DFT (r2SCAN) gives ZnPbF6 (R-3, #148) a cell volume V (hexagonal axes, Z = 3) of 331.8 Å³ and a volume per atom of 13.83 Å³.